Within MACE-MPA-0 (machine-learned potential), BaPtZn3 [Pm-3m] is found to have a lowest zone-centre optic mode frequency (negative when imaginary) of 36.21 cm⁻¹. ZrNiSi2 [Cmcm] was studied in the RPA on the bulk modulus (on r²SCAN's orbitals), where its bulk modulus K calculated within the RPA equals 168 GPa.